PBEsol gives HfZr2O6 (C2) a volume of the unit cell of 446.9 Å³, a number of atoms in the cell of 18 and a volume per atom of 24.83 Å³.
r2SCAN+U gives Cu3Fe2(SeO3)6 (P21/c) a cell volume V (58 atoms) of 780.7 Å³.
r2SCAN+rVV10 predicts that Rb2SmYSe4 (P2/m) has a volume of the conventional unit cell of 245.9 Å³ and a number of formula units Z of 1.
LDA gives ordered In0.4Ga0.6As (I-4m2) a volume of the unit cell of 486.3 Å³, a number of atoms in the cell of 20 and a volume per atom of 24.31 Å³.
r2SCAN predicts that Gd3BS6 (Cmc21) has a cell volume (40 atoms) of 884.4 Å³ and a volume per atom of 22.11 Å³.
MACE-MPA-0+D3(BJ) (machine-learned potential) gives Li4InGa3Se8 (R3m) a volume of the conventional unit cell (hexagonal axes, 48 atoms) of 1129 Å³.
PET-OMat-S (machine-learned potential) predicts that Li2TlAsBr6 (R-3) has a unit cell volume (hexagonal axes, Z = 3) of 962.9 Å³.
r2SCAN+rVV10 predicts that NiMnS2 (P3m1) has a cell volume of 69.00 Å³ and a number of atoms in the cell of 4.
HSE06 predicts that Mg3(SeO4)2F2 (P21/c) has a unit cell volume of 388.8 Å³ and a number of atoms in the cell of 30.
LDA gives MgPbBi2 (P4/mmm) a volume of the unit cell (4 atoms) of 111.0 Å³.
r2SCAN+rVV10 gives Mn2Ni2Al (I4/mmm) a unit cell volume (10 atoms) of 122.4 Å³ and a volume per atom of 12.24 Å³.
HSE06 predicts that CaNi3PdGa6 (Amm2) has a volume of the conventional unit cell (22 atoms) of 337.5 Å³.